Within PBE0, orthorhombic SmTmO₃ (space group Pnma) (remark: 4f moments left out) is found to have a magnetic moment of 0.00 μB/atom. tetragonal Ba₂ScZr₂N₃ (space group P4/nmm) was studied in r2SCAN (remark: the magnetic order is undecided), where its magnetic moment equals 0.07 μB/atom. tetragonal K₂La₂AlNb₂O₁₀ (space group I4/mmm) was studied in r2SCAN, where its magnetic moment equals 0.00 μB/atom. monoclinic Bi₂Mo₅O₁₈ (space group C2) was studied in r2SCAN+rVV10, where its magnetic moment equals 0.00 μB/atom. Within r2SCAN+rVV10, monoclinic ordered AgInTe₁.₅S₀.₅ (space group C2) is found to have a magnetic moment of 0.00 μB/atom. Within r2SCAN, monoclinic Zr₄N₃ (space group C2/m) is found to have a magnetic moment of 0.00 μB/atom. Ni2AlZr2N5 (space group Pm) was studied in r2SCAN (remark: the magnetic order is undecided), where its magnetic moment equals 0.12 μB/atom. Within r2SCAN, tetragonal EuTi₂Bi₂O (space group P4/mmm) is found to have a magnetic moment of 0.00 μB/atom. Within r2SCAN, cubic Ni₈RuSe₈ (space group Fm-3m) is found to have a magnetic moment of 0.03 μB/atom. cubic TiVMoPt (space group F-43m) was studied in r2SCAN, where its magnetic moment equals 0.25 μB/atom. Within LDA, triclinic PbFe₄As₁₀O₂₂ (space group P-1) ((001) plane strained biaxially by -1%) (remark: not the ground state) is found to have a magnetic moment of 0.54 μB/atom. Within r2SCAN, Nb4O5 (space group P42/nmc) is found to have a magnetic moment of 0.00 μB/atom. Within PBEsol, MnZn4Sn (space group R3m) (on the lattice of MnCu4Sn) is found to have a magnetic moment of 0.00 μB/atom. Within r2SCAN+U, monoclinic copper(II) chloride (space group P2₁/c) is found to have a magnetic moment of 0.00 μB/atom. A slab model of the (001) surface of Ta₄Mo (approximately 8 Å thick, {100} in cubic notation, with zirconium replacing the outermost tantalum) was studied in r2SCAN (remark: doubtful: a missing or small moment may come from starting with too little spin, or none), where its magnetic moment equals 0.00 μB/atom. SrN (space group C2/m) was studied in r2SCAN, where its magnetic moment equals 0.00 μB/atom. Within PBEsol, tetragonal Na₂Fe₂OSe₂ (space group I4/mmm) is found to have a magnetic moment of 1.08 μB/atom. Within r2SCAN, tetragonal Ti₅ZnBi₂ (space group I4/mcm) is found to have a magnetic moment of 0.00 μB/atom. Tl3CoBr5 (space group I4/mcm) was studied in r2SCAN+U+rVV10, where its magnetic moment equals 0.00 μB/atom. trigonal CoNi₂ (space group P-3m1) was studied in r2SCAN, where its magnetic moment equals 1.10 μB/atom. Within GAM, tetragonal Ta₂MnFeRu₄ (space group I4/mmm) is found to have a magnetic moment of 1.09 μB/atom. VHfTaS6 (space group R-3) (R-3 order with 0% unlike pairs) was studied in r2SCAN+D3(BJ), where its magnetic moment equals 0.18 μB/atom. Within r2SCAN, cubic Ba₂RuZnO₆ (space group Fm-3m) (remark: not the ground state) is found to have a magnetic moment of 0.20 μB/atom. Within r2SCAN, trigonal LaSc₂ (space group P-3m1) is found to have a magnetic moment of 0.23 μB/atom. Within r2SCAN, orthorhombic MoRh₂ (space group Pnma) is found to have a magnetic moment of 0.00 μB/atom. monoclinic SrMg₂Ga₂N₄ (space group Cm) was studied in r2SCAN, where its magnetic moment equals 0.00 μB/atom. tetragonal Ba₃Mn₄Zn₄As₄Te₅ (space group P-4m2) was studied in r2SCAN+rVV10, where its magnetic moment equals 0.00 μB/atom. Within r2SCAN+rVV10, orthorhombic TlCeHgTe₃ (space group Cmcm) is found to have a magnetic moment of 0.00 μB/atom. orthorhombic Rh₂Co₃PtAl₂ (space group Pmmm) was studied in HISS, where its magnetic moment equals 0.88 μB/atom. triclinic Co₃O₂(TeO₃) (space group P-1) was studied in r2SCAN+U+rVV10, where its magnetic moment equals 0.17 μB/atom. Within r2SCAN+rVV10, rhombohedral V₁₄Mo₁₄O₇₆Se (space group R3) is found to have a magnetic moment of 0.00 μB/atom. tetragonal Sc₄TiCd₅ (space group P4/mmm) was studied in HSE06, where its magnetic moment equals 0.14 μB/atom.